Computed values

crystal  space group  theory  result
Nb2SiTe4  P2/m  r²SCAN+rVV10  shear modulus 25.2 GPa; Young's modulus 62.5 GPa; Poisson ratio 0.24; density 6.64 g/cm³; hydrostatic bulk modulus 30.0 GPa; universal anisotropy index 8.7
Ga2PdTb  Cmcm  r2SCAN  shear modulus 55 GPa; Young's modulus 140 GPa
W2Ru5SiB2  P4/mbm  r2SCAN  shear modulus 190 GPa; Young's modulus 478 GPa; Poisson ratio 0.26; density 12.6 g/cm³; hydrostatic bulk modulus 332 GPa; universal anisotropy index 0.09
Au4CaGe2  C2/m  r2SCAN  shear modulus 25.1 GPa; Young's modulus 68.7 GPa; Poisson ratio 0.37; density 11.2 g/cm³; hydrostatic bulk modulus 85.0 GPa; universal anisotropy index 1.8